Formula & Space group & Method & Bulk modulus B [GPa] \\
\hline
CaLa(O2)2F & Pnma, No. 62 & DFT-r2SCAN & 91 \\